DFT results

## CdAg2GeTeS3 [Cm], (010) facet
r²SCAN results
remark: on (010), next to Cd and S
barrier to splitting adsorbed H2 in r2SCAN: 0.82 eV
barrier to splitting gaseous H2 in r2SCAN: 0.747 eV
transition-state energy for splitting H2 in r2SCAN: 0.75 eV

## PtBaH4 [Immm]
MS2 results
calculated smallest direct gap: 2.270 eV

## UCdK2Te4 [P2/m]
HSE results
calculated band gap: 1.40 eV

## C18H10Cd2N4O12 [C2/m]
r2SCAN+rVV10 results
energy of formation: -0.50 eV/atom